Calculated properties

According to DFT-r2SCAN, Mg<sub>8</sub>Ga<sub>2</sub>Ge in C2/m has a ΔE<sub>hull</sub> of 70 meV/atom, a crystal binding energy relative to isolated atoms of 2.23 eV atom⁻¹, a density of states at the Fermi level of 0.28 per eV per atom, a band value of the electronic specific heat coefficient of 7.2 mJ/(mol K²) and a mass density of 2.94 g/cm^3.